formula  symmetry  method  volume of the unit cell [Å³]  number of formula units Z
Ti₃S₄F  P3̄c1, No. 165  r2SCAN+rVV10  813.6  6
MnUO₇C  P2, No. 3  r2SCAN+rVV10  805.2  6